First-principles data

| formula | symmetry | method | result |
|---|---|---|---|
| RbTl2CO3F | P2_1/m | r2SCAN | unit-cell volume 297.7 Å³; number of atoms in the cell 16 |
| GaAl4N2P3 | R3m | r2SCAN | unit-cell volume (hexagonal axes, Z = 3) 489.3 Å³ |
| Ba3Pd2Ag7 | R-3m | r2SCAN | unit-cell volume (hexagonal axes, 36 atoms) 840.2 Å³ |
| Y2Pd3ZnGa4 | P-4m2 | r2SCAN | unit-cell volume (Z = 1) 182.8 Å³; volume per atom 18.28 Å³ |